{"compound": "OsSeS", "space_group": "#198", "method": "DFT-r2SCAN", "volume of the unit cell (12 atoms) [Å³]": 196.1, "volume per atom [Å³]": 16.34}
{"compound": "cubic perovskite RbMgF3", "space_group": "Pm-3m", "method": "DFT-PBE", "volume of the unit cell [Å³]": 70.06, "number of atoms in the cell": 5}
{"compound": "KEuO₂", "space_group": "#166", "method": "DFT-r2SCAN", "volume of the unit cell (hexagonal axes, 12 atoms) [Å³]": 202.6, "volume per atom [Å³]": 16.88}
{"compound": "Ag₂PdBr₆", "space_group": "#162", "method": "r2SCAN+rVV10", "volume of the unit cell [Å³]": 226.7, "number of atoms in the cell": 9}